C6Cs2FeN6Yb (Fm-3m, no. 225) / r²SCAN shifted to the HSE06 gap / direct absorption at 589 nm 0.00 per μm / efficiency of an ideal solar cell 0.5 μm thick by direct absorption 10.3 %
Ca2Ge4NiPt3 (P-4m2, no. 115) / DFT-r2SCAN / unscreened plasma energy of free electrons 4.65 eV / least unscreened plasma energy over polarisations 2.20 eV / lowest plasmon 15.08 eV / plasmonic quality −ε1/ε2 at 633 nm 0.79 / sunlight absorbed by an opaque piece 35 % / daylight through a 10 nm film 38 %
CuMg2InS4 (I-42m), Li on Mg's site, in the growth that favours it most / r²SCAN with HSE06 band edges (remark: further charges may be stable) / formation energy with Fermi level in mid gap 0.29 eV
potassium peroxide (K2O2) (Immm, no. 71) / DFT-r2SCAN / distance to the next valence band 0.02 eV